Simulation summary

| Compound | Symmetry | System | Method | Result |
|---|---|---|---|---|
| C5H5AgN2O4 | C2/c | - | r2SCAN+rVV10 | electrons per atom (filled shells, Ag 4d) 9.9; band centre from the valence band top (filled shells, Ag 4d) -1.76 eV; electrons per atom (filled shells, C 2p) 2.7; band centre from the valence band top (filled shells, C 2p) -5.70 eV; electrons per atom (filled shells, O 2p) 4.6; band centre from the valence band top (filled shells, O 2p) -4.10 eV |
| Ba2MgP2 | Ibam | - | r2SCAN+rVV10 | rms displacement at 298 K (P, a) 0.122 Å; rms displacement at 298 K (P, b) 0.107 Å; rms displacement at 298 K (P, c) 0.103 Å |
| Y2O2(SO4) | C2/c | - | r2SCAN shifted to the HSE06 gap | onset of direct absorption at 1 per μm 7.07 eV; calculated onset above band gap 0.10 eV; onset of direct absorption at 10 per μm 7.35 eV; direct absorption at 589 nm 0.00 per μm; efficiency of an ideal solar cell 0.5 μm thick by direct absorption 0.0 % |
| KFeCrF6 | C2/c | - | HSE | calculated least direct gap 4.22 eV |
| ZrS3/InSe bilayer | - | - | HSE06 with r2SCAN's spin-orbit shift | calculated lower sheet's gap 2.39 eV; calculated upper sheet's gap 2.01 eV |
| Zr10Al6O | P-31m | - | r²SCAN | states at the Fermi level 0.83 per eV per atom |
| BaPdIn6 | P4/mmm | - | r²SCAN | plasma energy 5.1 eV; root mean square Fermi speed 0.93 ×10⁶ m/s; states of both spins at Fermi level 0.31 per eV per atom; electron phonon coupling lambda 0.38; transport electron phonon coupling 0.37; phonon energy below which half of the transport coupling lies 9.1 meV |
| AgMgNiF6 | C2/c | (011) surface, ending in F over 2 F, from the bulk band edges | HSE | surface electron affinity 6.6 eV |